Calculated properties

r2SCAN+rVV10 shifted to the HSE06 gap run on C16H10AuN6NaS6 [P21/c, No. 14] finished: calculated energy difference ΔE (absorption onset minus band gap) = 0.03 eV, direct-transition absorption onset at α = 10 × 10⁴ cm⁻¹ = 2.30 eV, α_direct at λ = 589 nm = 0.00 per μm, ideal PCE at 0.5 μm absorber thickness (direct transitions only) = 18.1 %
r2SCAN+rVV10 shifted to the HSE06 gap run on K3Y2NpTe6 [C2/m] finished: calculated energy difference ΔE (absorption onset minus band gap) = 0.64 eV, α_direct at λ = 589 nm = 0.00 per μm, ideal PCE at 0.5 μm absorber thickness (direct transitions only) = 11.6 %
r2SCAN shifted to the HSE06 gap run on Gd3AlCrS7 [P1, No. 1] finished: calculated energy difference ΔE (absorption onset minus band gap) = 0.10 eV, direct-transition absorption onset at α = 10 × 10⁴ cm⁻¹ = 2.38 eV, α_direct at λ = 589 nm = 1.0 per μm, ideal PCE at 0.5 μm absorber thickness (direct transitions only) = 21.5 %
r2SCAN+U shifted to the HSE06 gap run on Mn3O4F2 [P21/c] finished: calculated energy difference ΔE (absorption onset minus band gap) = 0.14 eV, direct-transition absorption onset at α = 10 × 10⁴ cm⁻¹ = 2.00 eV, α_direct at λ = 589 nm = 29 per μm, ideal PCE at 0.5 μm absorber thickness (direct transitions only) = 23.7 %
r2SCAN shifted to the HSE06 gap run on Ag2ZnF5 [Cc, No. 9] finished: calculated energy difference ΔE (absorption onset minus band gap) = 0.10 eV, direct-transition absorption onset at α = 10 × 10⁴ cm⁻¹ = 0.83 eV, α_direct at λ = 589 nm = 11 per μm, ideal PCE at 0.5 μm absorber thickness (direct transitions only) = 21.5 %
r2SCAN shifted to the HSE06 gap run on Zn2GeSiP4 [I-4] finished: calculated energy difference ΔE (absorption onset minus band gap) = 0.77 eV, direct-transition absorption onset at α = 10 × 10⁴ cm⁻¹ = 3.01 eV, α_direct at λ = 589 nm = 0.016 per μm, ideal PCE at 0.5 μm absorber thickness (direct transitions only) = 9.1 %
r2SCAN shifted to the HSE06 gap run on Hf3Pd4Bi4 [I-42m, No. 121] finished: calculated energy difference ΔE (absorption onset minus band gap) = 0.63 eV, direct-transition absorption onset at α = 10 × 10⁴ cm⁻¹ = 1.09 eV, α_direct at λ = 589 nm = 58 per μm, ideal PCE at 0.5 μm absorber thickness (direct transitions only) = 5.1 %
r2SCAN shifted to the HSE06 gap run on CaSbF6 [R-3, No. 148] finished: calculated energy difference ΔE (absorption onset minus band gap) = 0.16 eV, direct-transition absorption onset at α = 10 × 10⁴ cm⁻¹ = 1.70 eV, α_direct at λ = 589 nm = 0.00 per μm, ideal PCE at 0.5 μm absorber thickness (direct transitions only) = 5.8 %
r2SCAN+rVV10 shifted to the HSE06 gap run on C12H8Cl2FeN4 [P21/c] finished: calculated energy difference ΔE (absorption onset minus band gap) = 0.00 eV, direct-transition absorption onset at α = 10 × 10⁴ cm⁻¹ = 2.33 eV, α_direct at λ = 589 nm = 0.00 per μm, ideal PCE at 0.5 μm absorber thickness (direct transitions only) = 16.2 %
r2SCAN+U shifted to the HSE06 gap run on Fe3V(PO4)4 [Pm, No. 6] finished: calculated energy difference ΔE (absorption onset minus band gap) = 0.11 eV, direct-transition absorption onset at α = 10 × 10⁴ cm⁻¹ = 4.21 eV, α_direct at λ = 589 nm = 0.00 per μm, ideal PCE at 0.5 μm absorber thickness (direct transitions only) = 10.7 %
r2SCAN+rVV10 shifted to the HSE06 gap run on BaSrNCl [R-3m] finished: calculated energy difference ΔE (absorption onset minus band gap) = 0.14 eV, direct-transition absorption onset at α = 10 × 10⁴ cm⁻¹ = 3.22 eV, α_direct at λ = 589 nm = 0.00 per μm, ideal PCE at 0.5 μm absorber thickness (direct transitions only) = 12.0 %
r2SCAN shifted to the HSE06 gap run on BaLaCuO4 [I4mm, No. 107] finished: calculated energy difference ΔE (absorption onset minus band gap) = 0.02 eV, direct-transition absorption onset at α = 10 × 10⁴ cm⁻¹ = 2.17 eV, α_direct at λ = 589 nm = 8.7 per μm, ideal PCE at 0.5 μm absorber thickness (direct transitions only) = 23.9 %